According to r2SCAN, TiNbPd [P4/nmm] has a bulk modulus of 159 GPa. According to MACE-MPA-0 (machine-learned potential), Ni5Ir [P4/mmm] has a bulk modulus of 237 GPa. According to HSE06, TaFeCoPb [F-43m] has a bulk modulus of 119 GPa. At the r2SCAN level, HoIn3 [Pm-3m] shows a bulk modulus of 62 GPa. At the r2SCAN level, MgNb2Ir3Sb3 [Cc] shows a bulk modulus of 163 GPa. At the PET-MAD-S 1.6 (machine-learned potential) level, CZGS (Cu2ZnGeS4) [Ama2] shows a bulk modulus of 75 GPa. At the r2SCAN level, calcium pyrovanadate (Ca2V2O7) [P-1] shows a bulk modulus of 76 GPa. At the MACE-MPA-0 (machine-learned potential) level, InAl3AsSb3 [Pmm2] shows a bulk modulus of 52 GPa. According to r2SCAN+rVV10, CdZnTeSe [R3m] has a bulk modulus of 50 GPa. According to r2SCAN, CdGaAsS [R3m] has a bulk modulus of 66 GPa. According to r2SCAN, ScHfSiAs [R3m] has a bulk modulus of 103 GPa. At the PBEsol level, SrSn2Te3 [Pmc21] shows a bulk modulus of 34 GPa. At the r2SCAN+rVV10 level, W4Se5S3 [R3m] shows a bulk modulus of 54 GPa. According to PBEsol, Al4Ga [I4/m] has a bulk modulus of 76 GPa. At the PBEsol level, GaBP2 [P3m1] shows a bulk modulus of 110 GPa. At the r2SCAN level, BaMgGe [P4/nmm] shows a bulk modulus of 35 GPa. According to r2SCAN, LiFe3Co3AsP3 [P-6m2] has a bulk modulus of 159 GPa. According to r2SCAN, ZrFe6Ge6 [P6/mmm] has a bulk modulus of 144 GPa. At the r2SCAN level, MgRuO4 [P2/c] shows a bulk modulus of 146 GPa. According to r2SCAN, Ho2Ru3Ge5 [Ibam] has a bulk modulus of 151 GPa. According to r2SCAN, LiAl7 [Fm-3m] has a bulk modulus of 80 GPa. According to r2SCAN, Sc4SnGeN [Cmcm] has a bulk modulus of 96 GPa. At the r2SCAN level, Sr2IrPtAl4 [Amm2] shows a bulk modulus of 65 GPa. At the r2SCAN+rVV10 level, BaPbSi2O6 [Cmcm] shows a bulk modulus of 71 GPa. According to r2SCAN, Ti4Al3 [P6/mmm] has a bulk modulus of 124 GPa. At the PBEsol level, Cs5AuBr4 [I4/mmm] shows a bulk modulus of 12 GPa. At the r2SCAN level, Zr5Mn4Ni [P4/mmm] shows a bulk modulus of 92 GPa. At the r2SCAN level, BaIr2B2 [I4/mmm] shows a bulk modulus of 110 GPa. According to r2SCAN, Y2Cu2Zn [Immm] has a bulk modulus of 79 GPa. According to r2SCAN, LaAgIn3 [I4mm] has a bulk modulus of 66 GPa. According to r2SCAN, Mg2Ag3 [I4/mmm] has a bulk modulus of 76 GPa. According to r2SCAN, Cu2AuZn3 [Cmmm] has a bulk modulus of 134 GPa.